DFT results

r²SCAN gives W2VTa (space group Immm) a net moment of 0.00 μB/formula unit.

r²SCAN gives La2CoCrO6 (space group R-3) a net moment of 3.0 μB/formula unit.